DFT results

Q: What does PET-OMat-S (machine-learned potential) give for Ag$_{2}$B (P6$_{3}$/mmc)?
A: The G$_{Hill}$ is 35.93 GPa, the E$_{VRH}$ is 96.06 GPa, the C11 is 127.4 GPa, the C12 is 70.73 GPa, the C13 is 83.27 GPa and the C33 is 167.7 GPa.

Q: What does MACE-MPA-0 (machine-learned potential) give for MoCo$_{2}$Si$_{3}$ (R3m)?
A: The G$_{Hill}$ is 67.46 GPa, the E$_{VRH}$ is 180.5 GPa, the C11 is 276.1 GPa, the C12 is 126.5 GPa, the C13 is 140.9 GPa and the C33 is 303.9 GPa.